First-principles data

When Cu₄MgSc₃ in R3̄m is calculated with r²SCAN, the absorption cross section per unit volume of a small sphere in water from 400 to 700 nm is 29 μm²/μm³ and the absorption cross section per unit volume of a small sphere in water from 700 to 1350 nm is 6.2 μm²/μm³.

We ran r²SCAN on AuCuSb₄ in P2₁/c and found that its ε2^inter(3 eV) is 16 and its ε2^inter(5 eV) is 5.2.

When Cu₂O₁₁Ta₄ in C222₁ is calculated with r2SCAN+U, the calculated energy band gap is 2.05 eV.

When AsBaRu in P4/nmm is calculated with r2SCAN+rVV10, the arsenic 4p occupation number per atom is 3.8 and the normalized first moment of the occupied As 4p projected density of states about EF is -3.95 eV.

When Vac_Se in ordered Mg₀.₂Hg₀.₄Cd₀.₄Se in I4̄m2 (2c site (0, 0.5, 0.25), most favorable growth conditions for this defect) is calculated with r2SCAN+rVV10 with HSE06 band edges, the formation energy with the Fermi level at midgap is 0.76 eV.

When CuInMg₄ in C2/c is calculated with r²SCAN, the heat of formation is -0.08 eV per atom.

When AuRh₃Y₄ in P4/mmm is calculated with r²SCAN, the ε2^inter(0.5 eV) is 59, the ε2^inter(0.75 eV) is 40, the ε2^inter(1 eV) is 31, the ε2^inter(1.25 eV) is 19, the ε2^inter(1.5 eV) is 15 and the ε2^inter(2 eV) is 7.6.

When CuPZr₄ in P4/mcc is calculated with r²SCAN, the zirconium 4d occupation number per atom is 3.1, the normalized first moment of the occupied Zr 4d projected density of states about EF is -1.58 eV, the copper 3d occupation number per atom is 9.6, the normalized first moment of the occupied Cu 3d projected density of states about EF is -3.46 eV, the phosphorus 3p occupation number per atom is 3.6 and the normalized first moment of the occupied P 3p projected density of states about EF is -4.25 eV.

When orthorhombic CdF₃K in Pnma is calculated with r²SCAN, the axial strain εa (%) at a volume strain of 1% is 0.28, the axial strain εb (%) at a volume strain of 1% is 0.35 and the percentage lattice strain Δc/c at 1% volume dilatation is 0.37.

When V in Im-3m is calculated with BLYP, the V spin moment is 0.00 Bohr magnetons.

When Bᵢ in glassy Al₂O₃ (site-averaged) is calculated with HSE06 (remark: this method missed its lab check; a learned potential made the glass; only 2 of 6 sites gave a value), the ε_vert(+2→+1) − E_VBM is 4.40 eV and the energy separation from the vertical +2 → +1 level up to the conduction band edge is 1.00 eV.

When S₂Sn₃Te₄ in P3m1 is calculated with rev-vdW-DF2, the density of states within about 0.2 eV of the Fermi energy is 0.427 states/eV per atom.

We ran r²SCAN on AuCuInPd in F4̄3m and found that its reflectivity (450 nm) is 35 %, its reflectivity (550 nm) is 62 %, its reflectivity (633 nm) is 74 % and its reflectivity (650 nm) is 80 %.

We ran r2SCAN+rVV10 on glassy Si₁₁.₇Ta₁₀.₇Hf₉.₁O₆₈.₅ (remark: a learned potential made the glass) and found that its harmonic specific heat at 100 K is 0.145 kJ/(kg K), its harmonic specific heat at 150 K is 0.213 kJ/(kg K), its harmonic specific heat at 200 K is 0.268 kJ/(kg K), its harmonic specific heat at 250 K is 0.311 kJ/(kg K), its harmonic specific heat at 300 K is 0.345 kJ/(kg K) and its harmonic specific heat at 400 K is 0.392 kJ/(kg K).

We ran r2SCAN+U on Cr₄La₃O₁₂Sm in Pm and found that its V/N is 11.7 A^3/atom.

When Ta2GaC MAX phase in P63/mmc (+1.2% biaxial strain in the (0001) plane) is calculated with MS-PBEl, the V/N is 14.3 A^3/atom.

When C₁₆H₁₃N₃O₂ in P1̄ is calculated with r2SCAN + spin-orbit coupling, the valence-band spin splitting is 0.00 meV, the spin-splitting parameter α of the valence band is 0.00 eV Å, the spin splitting of the conduction band is 0.00 meV and the SOC-induced spin-splitting parameter α (conduction band) is 0.00 eV Å.

When Nb3AsTe3 in P63/m is calculated with r2SCAN+rVV10, the shear modulus μ is 50 GPa and the Young's modulus E is 123 GPa.

We ran r2SCANh on ordered Ag₂GeTe₀.₂₅SeS₁.₇₅ in P1 and found that its net magnetic moment μ is 0.00 μB/atom.

We ran r²SCAN on BaGaMgPt₂ in I4̄m2 and found that its barium 5p occupation number per atom is 6.0, its normalized first moment of the occupied Ba 5p projected density of states about EF is -13.40 eV, its platinum 5d occupation number per atom is 9.3, its normalized first moment of the occupied Pt 5d projected density of states about EF is -3.24 eV, its gallium 4s occupation number per atom is 1.5 and its normalized first moment of the occupied Ga 4s projected density of states about EF is -6.45 eV.

When Zr2FeRu in Fm-3m is calculated with r2SCAN + spin-orbit coupling, the anisotropy energy E_ani is -0.094 meV per magnetic atom.

We ran r²SCAN on In₃Ni₂ in P3̄m1 and found that its sum of the elastic compliance constants s11 and s12 at 0 K is 4.78 1/TPa, its elastic compliance S13 at 0 K is -1.43 1/TPa and its elastic compliance S33 at 0 K is 5.53 1/TPa.

When NaLiIrCl6 in P-31c is calculated with r²SCAN, the Ir–Cl nearest-neighbor distance is 2.33 Å, the Li–Cl nearest-neighbor distance is 2.54 Å and the Na–Cl nearest-neighbor distance is 2.80 Å.

When Al₇As₅Sb₂ in R3m (6 GPa) is calculated with HISS, the calculated minimum vertical band gap is 1.929 eV.

We ran r2SCAN+U on the rock-salt MnSe (1 0 0) surface and found that its VBM depth below vacuum is 5.06 eV.

When Mn₄O₉P₂ in P2₁/c is calculated with r2SCAN+U, the mean Bader charge on manganese atoms is 1.56 e, the mean Bader charge on phosphorus atoms is 3.87 e and the mean Bader charge on oxygen atoms is -1.55 e.

We ran r2SCAN+rVV10 on C₁₆H₂₄Br₂O₈ in P1̄ and found that its bulk-to-shear modulus ratio is 2.53, its speed of sound (longitudinal) is 3.46 km s⁻¹, its transverse sound velocity is 1.76 km s⁻¹, its Debye velocity is 1.97 km s⁻¹, its Debye temperature θD is 278 K and its theoretical minimum κL is 0.87 W/(m K).

When Fm-3m Cs2GeF6(111) on P63/mmc InSe(0001) is calculated with r2SCAN+rVV10, the work of interfacial separation is 0.16 J m⁻², the shortest film–substrate distance is 3.54 Å and the interfacial dipole energy is -0.32 eV.

We ran LDA on a neutral Pb-on-Fe antisite (site 2 of 2) in PbFe2P4O14 in P-1 (42-atom cell) (remark: not the ground state) and found that its net spin magnetisation per cell is 14 Bohr magnetons and its largest single-site spin moment (m_max) is 4.172 Bohr magnetons.

We ran r²SCAN on AgF₅Si in C2/c and found that its me* is 0.64 m0.

We ran r2SCAN+rVV10 on Y₂Si₂O₇(110) [C2/m] with a TaP(103) [I4₁md] overlayer (remark: this method failed a lab check: work of separation) and found that its work of interfacial separation is 0.79 J m⁻².

We ran r²SCAN on InN in F4̄3m and found that its elastic stiffness C11 is 178 GPa, its elastic stiffness C12 is 120 GPa and its elastic stiffness C44 is 84.0 GPa.